Calculated properties

## Ca2Ru1.5Sb0.5O7 (Fd-3m), disordered solid solution
DFT (r2SCAN) results
average nearest-neighbor distance d(Ru–O): 1.94 Å
average nearest-neighbor distance d(Sb–O): 1.98 Å

## monoclinic titanium(IV) bromide
r²SCAN+rVV10 results
valence-band separation Ev1 − Ev2: 0.00 eV

## C10H11BrN4 (P-1)
r²SCAN+rVV10 results
energy above the convex hull: 274 meV/atom
cohesive energy Ec: 4.75 eV atom⁻¹
volumetric mass density: 1.69 g cm⁻³

## LaCoAsN (P4/nmm)
DFT (r2SCAN) results
principal EFG component Vzz at the La site: -7.10 ×10²¹ V/m²
lanthanum electric field gradient (EFG) asymmetry parameter: 0.00
magnitude of the La quadrupole coupling constant: 35.4 MHz
maximum lanthanum nuclear quadrupole resonance (NQR) frequency: 7.58 MHz
principal EFG component Vzz at the Co site: -2.55 ×10²¹ V/m²
cobalt electric field gradient (EFG) asymmetry parameter: 0.00

## SbSeS5 (P1)
r²SCAN + spin-orbit coupling results
thermoelectric power of the undoped crystal at 900 K: -654 μV K⁻¹

## Cu8Ag (I4/mmm)
DFT (r2SCAN) results
volumetric mass density: 9.39 g cm⁻³
energy above the convex hull of competing phases: 52 meV/atom
cohesive energy Ec: 3.73 eV atom⁻¹
electronic density of states at the Fermi level N(EF): 0.29 per eV per atom

## TaCuZnGa (Pmmm)
DFT (r2SCAN) results
bulk modulus K: 160 GPa

## half-Heusler NbIrGe
DFT (LDA) results
remark: without LO-TO splitting
highest-frequency Γ mode without LO–TO splitting: 224 cm^-1

## V4Si2C (Pbam)
DFT (r2SCAN) results
principal EFG component Vzz at the Si site: -4.40 ×10²¹ V/m²
silicon electric field gradient (EFG) asymmetry parameter: 0.53
principal EFG component Vzz at the C site: 0.19 ×10²¹ V/m²
carbon electric field gradient (EFG) asymmetry parameter: 0.75

## Ca2CoAgN (P4/mmm)
DFT (r2SCAN) results
interband imaginary permittivity ε″ at 3 eV: 10
interband imaginary permittivity ε″ at 5 eV: 3.6

## Sr2MgZnN (P4/mmm)
DFT-PBEsol results
density of electronic states g(E) within roughly 0.2 eV on either side of the Fermi level: 0.666 states/eV per atom
GH: 27.82 GPa
modulus of elasticity (Hill average): 69.45 GPa
C11: 86.39 GPa
C12: 18.56 GPa
C13: 26.61 GPa

## Cd2GeSiP4 (I-4), Sm on Cd's site, site 2c at 0 0.5 0.25
hybrid DFT (HSE06) results
remark: 4f levels left out
(0/+) charge transition level above the VBM: 1.80 eV
(0/+) charge transition level below the CBM: 0.29 eV
(-/0) charge transition level above the VBM: 2.00 eV
(-/0) charge transition level below the CBM: 0.08 eV

## CdI2-type hafnium(IV) sulfide, Hf monovacancy (VHf)
r²SCAN+rVV10 with HSE06 band edges results
ZPL of the conduction-band-to-defect transition (initial charge state -1): 0.97 eV
E_rel (e⁻ capture at q = -1): 0.34 eV
avg. phonon energy (e⁻ capture at q = -1): 26 meV
lower bound on the electron–phonon coupling strength (Huang–Rhys S) for electron capture at defect charge -1: 13.2
classical energy barrier to non-radiative electron capture by the defect in charge state -1: 0.29 eV
emission maximum assuming radiative electron capture by a center of charge -1: 0.63 eV

## Na2BiSbS4 (P2/m)
r²SCAN shifted to the HSE06 gap + spin-orbit coupling results
index of refraction at 589 nm for light polarized perpendicular to the ab-plane: 3.23
b-axis refractive index at 589 nm: 4.00
a-axis refractive index at 589 nm: 4.05

## TiRuSi (P-62m)
DFT (r2SCAN) results
rigidity modulus: 105 GPa
Young's modulus (Y): 271 GPa
ν: 0.29
volumetric mass density: 6.91 g cm⁻³
inverse volume compressibility: 212 GPa
AU: 0.35

## Sr2CaAg3 (P-3m1)
DFT (r2SCAN) results
orbital-resolved DOS at EF for Sr 4d (eV⁻¹ per Sr atom): 1.13
orbital-resolved DOS at EF for Ca 3d (eV⁻¹ per Ca atom): 0.76
orbital-resolved DOS at EF for Ag 4d (eV⁻¹ per Ag atom): 0.034